Computed values

The point defect Oᵢ in cesium rubidium gadolinium oxide (Cs₃Rb₄GdO₅) in #1 was studied in DFT (r2SCAN), where its E_bind (single O interstitial) equals 1.02 eV, its volume change on inserting one O atom equals 15.9 Å3 and its change in total magnetic moment of the cell on adding one O atom equals 0.00 μB.